DFT results

crystal	functional	remark	result	expt.
interface between nickel and zinc oxide (10-10)	r²SCAN with HSE06 band edges	this method failed its lab check	electron barrier 0.21 eV; hole barrier 2.29 eV	Ni on ZnO: Schottky barrier for electrons = 0.613 eV (MSM photodetector contact)
platinum silicide (101)/AlInP2(112) [zincblende (110)] contact	r²SCAN+rVV10 with HSE06 band edges	this method failed a lab check: a barrier's change between two metals on one substrate	electron barrier 1.13 eV; hole barrier 1.06 eV	-
hexagonal niobium nitride (10-10)/iridium trifluoride (11-20) contact	r²SCAN+rVV10 with HSE06 band edges	this method failed a lab check: a barrier's change between two metals on one substrate	electron barrier 2.31 eV; hole barrier 0.92 eV	-
dinickel silicide (001)/gallium antimonide (110) contact	r²SCAN+rVV10 with HSE06 band edges	this method failed a lab check: a barrier's change between two metals on one substrate	electron barrier 0.311 eV; hole barrier 0.303 eV	-
interface between palladium monosilicide and silicon(111)	r²SCAN with HSE06 band edges	this method failed its lab check	electron barrier 0.60 eV; hole barrier 0.52 eV	-
I4/mcm Fe2B(211) on C2/m As2Te3(201)	r²SCAN+rVV10 with HSE06 band edges	this method failed a lab check: a barrier's change between two metals on one substrate	electron barrier 0.19 eV; hole barrier 0.47 eV	-
rhenium(10-10)/germanium monosulfide (100) contact	r²SCAN+rVV10 with HSE06 band edges	this method failed a lab check: a barrier's change between two metals on one substrate	electron barrier 0.57 eV; hole barrier 1.12 eV	-
rhodium(111) deposited on hafnium oxide (001) (baddeleyite structure)	r²SCAN+rVV10 with HSE06 band edges	-	electron barrier 2.16 eV	-
TbHg(111)/NaMgAs(001) contact	r²SCAN+rVV10 with HSE06 band edges	this method failed a lab check: a barrier's change between two metals on one substrate; 4f levels left out	electron barrier 0.0208 eV; hole barrier 1.73 eV	-
interface between chromium and CdZnTe2(001)	r²SCAN with HSE06 band edges	this method failed a lab check: a barrier's change between two contacts on one III–V crystal; this method failed a lab check: a barrier's change between two nitrides or other such compounds on Si or Ge	electron barrier 0.624 eV; hole barrier 0.853 eV	-
interface between beryllium and Ga2AsP(001)	r²SCAN with HSE06 band edges	this method failed a lab check: a barrier's change between two contacts on one III–V crystal; this method failed a lab check: a barrier's change between two nitrides or other such compounds on Si or Ge	electron barrier 0.930 eV; hole barrier 0.878 eV	-
sodium(110) deposited on sodium fluoride (001) (rock salt structure)	r²SCAN+rVV10 with HSE06 band edges	-	electron barrier 1.88 eV	-
Pd7Se2(001)/copper tantalum selenide (100) contact	r²SCAN+rVV10 with HSE06 band edges	this method failed a lab check: a barrier's change between two metals on one substrate	electron barrier 1.23 eV; hole barrier 1.16 eV	-
C2/m NbSb2(20-1) on Pnnm InS(010)	r²SCAN+rVV10 with HSE06 band edges	this method failed a lab check: a barrier's change between two metals on one substrate	electron barrier 0.836 eV; hole barrier 1.05 eV	-
Fm-3m Ag(111) on Fm-3m Li2O(111)	r²SCAN+rVV10 with HSE06 band edges	this method failed a lab check: a barrier's change between two metals on one substrate	electron barrier 4.60 eV; hole barrier 2.07 eV	-
interface between vanadium diboride and silicon(110)	r²SCAN with HSE06 band edges	this method failed its lab check	electron barrier 0.58 eV; hole barrier 0.54 eV	-